Within TPSS, ordered SnS0.8Se0.2 [Immm] (under biaxial strain of +2% in the (001) plane) is found to have an E_strain of 6.144 meV/atom and an avg. in-plane stress (+ = tension) of 1.916 GPa.